DFT results

## Ti3ZnN2 (P63/mmc, #194)
r²SCAN, harmonic results
root-mean-square displacement of Zn along one axis at 298 K by r2SCAN: 0.107 Å